First-principles data

With r2SCAN+rVV10, we obtain for Au$_{3}$Rb$_{2}$CsSb$_{2}$ (No. 166) a vibrational entropy (50 K) of 125.6 J/(mol K), a vibrational entropy (100 K) of 235.2 J/(mol K), a vibrational entropy (200 K) of 364.0 J/(mol K), a vibrational entropy (298 K) of 441.6 J/(mol K), a vibrational entropy (600 K) of 580.0 J/(mol K) and a vibrational entropy (1000 K) of 681.6 J/(mol K).

With r2SCAN, we obtain for AgYBaO$_{3}$ (No. 11) a vibrational entropy (50 K) of 24.6 J/(mol K), a vibrational entropy (100 K) of 62.4 J/(mol K), a vibrational entropy (200 K) of 126.6 J/(mol K), a vibrational entropy (298 K) of 174.6 J/(mol K), a vibrational entropy (600 K) of 271.2 J/(mol K) and a vibrational entropy (1000 K) of 345.6 J/(mol K).

Calculations on Y3O3S (R-3) with r2SCAN yield a vibrational entropy (50 K) of 7.7 J/(mol K), a vibrational entropy (100 K) of 35.7 J/(mol K), a vibrational entropy (200 K) of 100.8 J/(mol K), a vibrational entropy (298 K) of 154.7 J/(mol K), a vibrational entropy (600 K) of 265.3 J/(mol K) and a vibrational entropy (1000 K) of 352.1 J/(mol K).

With r2SCAN, we obtain for Y3RuO6 (R-3) a vibrational entropy (50 K) of 8 J/(mol K), a vibrational entropy (100 K) of 41 J/(mol K), a vibrational entropy (200 K) of 123 J/(mol K), a vibrational entropy (298 K) of 195 J/(mol K), a vibrational entropy (600 K) of 349 J/(mol K) and a vibrational entropy (1000 K) of 471 J/(mol K).

Calculations on perovskite IrSrO$_{3}$ with r2SCAN yield a vibrational entropy (50 K) of 9.0 J/(mol K), a vibrational entropy (100 K) of 33.0 J/(mol K), a vibrational entropy (200 K) of 80.0 J/(mol K), a vibrational entropy (298 K) of 118.0 J/(mol K), a vibrational entropy (600 K) of 196.0 J/(mol K) and a vibrational entropy (1000 K) of 257.5 J/(mol K).

With r2SCAN, we obtain for Zr3ON (R-3) a vibrational entropy (50 K) of 4.5 J/(mol K), a vibrational entropy (100 K) of 25.0 J/(mol K), a vibrational entropy (200 K) of 72.0 J/(mol K), a vibrational entropy (298 K) of 110.5 J/(mol K), a vibrational entropy (600 K) of 189.5 J/(mol K) and a vibrational entropy (1000 K) of 251.5 J/(mol K).

Experimentally, CdO (Fm-3m) has a standard entropy of 54.8 J/(mol K) (monteponite, 298.15 K). Calculations on rocksalt CdO with r2SCAN yield a vibrational entropy (50 K) of 4.6 J/(mol K), a vibrational entropy (100 K) of 16.6 J/(mol K), a vibrational entropy (200 K) of 39.0 J/(mol K), a vibrational entropy (298 K) of 55.8 J/(mol K), a vibrational entropy (600 K) of 88.4 J/(mol K) and a vibrational entropy (1000 K) of 113.4 J/(mol K).

With r2SCAN, we obtain for Pb$_{2}$BO$_{3}$Br (No. 150) a vibrational entropy (50 K) of 44.8 J/(mol K), a vibrational entropy (100 K) of 97.3 J/(mol K), a vibrational entropy (200 K) of 168.7 J/(mol K), a vibrational entropy (298 K) of 219.1 J/(mol K), a vibrational entropy (600 K) of 321.3 J/(mol K) and a vibrational entropy (1000 K) of 404.6 J/(mol K).

With r2SCAN, we obtain for pyrite-type CdS$_{2}$ a vibrational entropy (50 K) of 13.2 J/(mol K), a vibrational entropy (100 K) of 36.3 J/(mol K), a vibrational entropy (200 K) of 73.8 J/(mol K), a vibrational entropy (298 K) of 99.9 J/(mol K), a vibrational entropy (600 K) of 149.4 J/(mol K) and a vibrational entropy (1000 K) of 187.2 J/(mol K).

Calculations on SrBa$_{2}$B$_{6}$O$_{12}$ (No. 167) with r2SCAN yield a vibrational entropy (50 K) of 40 J/(mol K), a vibrational entropy (100 K) of 124 J/(mol K), a vibrational entropy (200 K) of 265 J/(mol K), a vibrational entropy (298 K) of 378 J/(mol K), a vibrational entropy (600 K) of 640 J/(mol K) and a vibrational entropy (1000 K) of 874 J/(mol K).

With r2SCAN, we obtain for cuspidine-type Ga$_{2}$Gd$_{4}$O$_{9}$ a vibrational entropy (50 K) of 27 J/(mol K), a vibrational entropy (100 K) of 96 J/(mol K), a vibrational entropy (200 K) of 231 J/(mol K), a vibrational entropy (298 K) of 340 J/(mol K), a vibrational entropy (600 K) of 572 J/(mol K) and a vibrational entropy (1000 K) of 754 J/(mol K).

Calculations on SnAg$_{2}$Te$_{2}$Se (No. 36) with r2SCAN+rVV10 yield a vibrational entropy (50 K) of 70.2 J/(mol K), a vibrational entropy (100 K) of 140.4 J/(mol K), a vibrational entropy (200 K) of 232.2 J/(mol K), a vibrational entropy (298 K) of 289.2 J/(mol K), a vibrational entropy (600 K) of 392.4 J/(mol K) and a vibrational entropy (1000 K) of 468.6 J/(mol K).

With r2SCAN+rVV10, we obtain for AuF (Pnma) a vibrational entropy (50 K) of 9.2 J/(mol K), a vibrational entropy (100 K) of 23.8 J/(mol K), a vibrational entropy (200 K) of 47.6 J/(mol K), a vibrational entropy (298 K) of 64.8 J/(mol K), a vibrational entropy (600 K) of 97.6 J/(mol K) and a vibrational entropy (1000 K) of 122.8 J/(mol K).

Calculations on Ta$_{2}$MnS$_{6}$ (No. 12) with r2SCAN+rVV10 yield a vibrational entropy (50 K) of 20.7 J/(mol K), a vibrational entropy (100 K) of 65.7 J/(mol K), a vibrational entropy (200 K) of 160.2 J/(mol K), a vibrational entropy (298 K) of 234.0 J/(mol K), a vibrational entropy (600 K) of 379.8 J/(mol K) and a vibrational entropy (1000 K) of 492.3 J/(mol K).

With r2SCAN, we obtain for ordered ZrSb$_{0.5}$P$_{0.5}$ (No. 194) a vibrational entropy (50 K) of 4.4 J/(mol K), a vibrational entropy (100 K) of 17.8 J/(mol K), a vibrational entropy (200 K) of 42.2 J/(mol K), a vibrational entropy (298 K) of 59.6 J/(mol K), a vibrational entropy (600 K) of 92.8 J/(mol K) and a vibrational entropy (1000 K) of 118.0 J/(mol K).

In experiments on CuBr2 (C2/m), the standard entropy is 126 J/(mol K) (298 K). With r2SCAN+rVV10, we obtain for CuBr$_{2}$ (No. 12) a vibrational entropy (50 K) of 23.7 J/(mol K), a vibrational entropy (100 K) of 55.5 J/(mol K), a vibrational entropy (200 K) of 99.6 J/(mol K), a vibrational entropy (298 K) of 127.8 J/(mol K), a vibrational entropy (600 K) of 179.1 J/(mol K) and a vibrational entropy (1000 K) of 217.2 J/(mol K).